DFT results

compound & space group & functional & remark & result \\
\hline
monoclinic MnV5O12 & C2/m, No. 12 & r²SCAN+U & - & unit cell volume (72 atoms) 836.6 Å³ \\
CrTiSbO6 & P2/c & r²SCAN+U & - & unit cell volume 186.5 Å³; number of formula units Z 2 \\
monoclinic CuBr2 (cupric bromide) & C2/m, No. 12 & GFN1-xTB (tight binding) & doubtful: it relaxed to a cell whose proportions differ from the given one's by over 8% & unit cell volume (Z = 2) 144.3 Å³; volume per atom 24.05 Å³ \\
A15 Ta3Au & Pm-3n & DFT-LDA & - & unit cell volume 135.3 Å³; number of atoms in the cell 8 \\
hexagonal KCuH3 & P63/mmc, No. 194 & rVV10 & - & unit cell volume 128.0 Å³; number of atoms in the cell 10 \\
HoCoC2 & Amm2 & r²SCAN & - & unit cell volume 93.60 Å³; number of atoms in the cell 8 \\
monoclinic PtPdGeSi & Pm, No. 6 & GGA-PBE & - & unit cell volume (8 atoms) 128.8 Å³ \\
In4Ga3Sb3As4 & R3m & r²SCAN & - & unit cell volume (hexagonal axes) 1208 Å³; number of formula units Z 3 \\
monoclinic K3NpSb2Te6 & C2/m, No. 12 & r²SCAN+rVV10 & - & unit cell volume 857.8 Å³; number of formula units Z 2 \\
tetragonal AcBiTe & I4/mmm, No. 139 & r²SCAN+rVV10 & - & unit cell volume 422.4 Å³; number of atoms in the cell 12 \\
monoclinic RuCo & Cm, No. 8 & PET-OMat-S (machine-learned potential) & - & unit cell volume 147.2 Å³; number of formula units Z 6; volume per atom 12.27 Å³ \\
CuMgGeO4 & Imma & r²SCAN+U & - & unit cell volume 291.2 Å³; number of atoms in the cell 28 \\